Simulation summary

1. Li₂TlPb in Fm-3m, cubic: PET-MAD, harmonic, at constant volume, on a structure that the potential relaxed and DFT didn't harmonic phonon heat capacity at 298 K calculated with a machine-learned potential 93.6 J/(mol K)